Calculated properties

[r²SCAN] ZrTiZn4 (space group #216): shortest Zn–Zn distance = 2.55 angstrom, nearest-neighbour bond length d(Ti–Zn) = 2.99 angstrom, nearest-neighbour bond length d(Zr–Zn) = 2.99 angstrom
[r²SCAN] Na2ZrPoO6 (space group #148): nearest-neighbour bond length d(Po–O) = 2.03 angstrom, nearest-neighbour bond length d(Zr–O) = 2.08 angstrom, nearest-neighbour bond length d(Na–O) = 2.34 angstrom
[r²SCAN] MgInGa6 (space group #25): shortest Ga–Ga distance = 2.61 angstrom, nearest-neighbour bond length d(Mg–Ga) = 2.89 angstrom, nearest-neighbour bond length d(In–Ga) = 2.92 angstrom
[r2SCAN+rVV10] K3NbBr2Cl6 (space group #12): nearest-neighbour bond length d(Nb–Cl) = 2.35 angstrom, nearest-neighbour bond length d(K–Br) = 3.13 angstrom